Computed values

We ran optB86b-vdW on LaInH6 (R-3m) and found that its density of states within about 0.2 eV of the Fermi level is 0.124 states/eV per atom.

When V2CrIr2CuGa2 (P-4m2) (in the unit cell of Ti2CrIr2CuGa2) is calculated with LDA, the density of states within about 0.2 eV of the Fermi level is 0.576 states/eV per atom.

We ran MS2 on BaIrGe3 (I4mm) and found that its density of states within about 0.2 eV of the Fermi level is 0.353 states/eV per atom.

When YTi2Co2(100) surface (I4/mmm) (16.4 Å thin film) is calculated with BEEF-vdW, the density of states within about 0.2 eV of the Fermi level is 1.028 states/eV per atom.